First-principles data

We ran DFT-HSE06 on Nb 3d5/2 in WC-type NNb (remark: The crystal has few states at the Fermi level, so the lifted electron may raise that level in the supercell, and the energy with it. In r2SCAN such crystals' lines lay up to 0.8 eV above those with the electron taken out) and found that its E_B referred to the Fermi level is 202.85 eV.

When the Ge 3d core level of Zr2Fe3Ge (P63/mmc) (reference: germanium, in space group 227) is calculated with DFT-r2SCAN, the E_B referred to the Fermi level is 28.49 eV, the XPS chemical shift is -0.87 eV, the initial-state contribution to the binding energy shift is -0.62 eV and the core-hole screening contribution to the binding energy shift is -0.25 eV.